{"compound": "Ta₅P₄", "space_group": "I4/m, no. 87", "method": "DFT-r2SCAN", "calculated band gap with spin-orbit coupling [eV]": 0.00}